- Ag2CuCoO4 (P2/m): r2SCAN+U mean Bader basin volume (Ag) 16.9 Å³, mean Bader basin volume (Cu) 7.7 Å³, mean Bader basin volume (Co) 7.2 Å³, mean Bader basin volume (O) 10.4 Å³
- BaCu9Si4 (I4/mcm): r2SCAN mean Bader basin volume (Ba) 22.4 Å³, mean Bader basin volume (Cu) 12.3 Å³, mean Bader basin volume (Si) 15.0 Å³
- fluorite-type NiSi2: r2SCAN mean Bader basin volume (Ni) 13.2 Å³, mean Bader basin volume (Si) 12.9 Å³
- C6H14Cl5MoN2O2 (P-1): r2SCAN+rVV10 mean Bader basin volume (N) 11.0 Å³, mean Bader basin volume (H) 5.9 Å³, mean Bader basin volume (Mo) 11.1 Å³, mean Bader basin volume (C) 8.7 Å³, mean Bader basin volume (O) 15.5 Å³, mean Bader basin volume (Cl) 29.8 Å³
- La2NiAg2 (C2/m): r2SCAN mean Bader basin volume (La) 24.6 Å³, mean Bader basin volume (Ni) 19.7 Å³, mean Bader basin volume (Ag) 27.5 Å³
- K2SrSnTe4 (I-42m): r2SCAN+rVV10 mean Bader basin volume (K) 21.9 Å³, mean Bader basin volume (Sr) 22.2 Å³, mean Bader basin volume (Sn) 24.5 Å³, mean Bader basin volume (Te) 48.9 Å³
- Ti6FeZn5 (Immm): r2SCAN mean Bader basin volume (Ti) 11.6 Å³, mean Bader basin volume (Fe) 19.0 Å³, mean Bader basin volume (Zn) 18.4 Å³
- Mn3CoRh12 (P4/mmm): r2SCAN mean Bader basin volume (Mn) 9.8 Å³, mean Bader basin volume (Co) 10.1 Å³, mean Bader basin volume (Rh) 14.8 Å³
- RbCaBi (P4/nmm): r2SCAN+rVV10 mean Bader basin volume (Rb) 35.0 Å³, mean Bader basin volume (Ca) 17.3 Å³, mean Bader basin volume (Bi) 72.9 Å³
- Cs2AgCrI6 (Fm-3m): r2SCAN+U+rVV10 mean Bader basin volume (Cs) 39.2 Å³, mean Bader basin volume (Ag) 19.8 Å³, mean Bader basin volume (Cr) 12.1 Å³, mean Bader basin volume (I) 44.9 Å³
- CsCoUS3 (Cmcm): r2SCAN+rVV10 mean Bader basin volume (Cs) 35.6 Å³, mean Bader basin volume (Co) 13.4 Å³, mean Bader basin volume (U) 19.3 Å³, mean Bader basin volume (S) 29.0 Å³
- Y2ZnIn (Fm-3m): r2SCAN mean Bader basin volume (Y) 18.1 Å³, mean Bader basin volume (Zn) 27.1 Å³, mean Bader basin volume (In) 35.5 Å³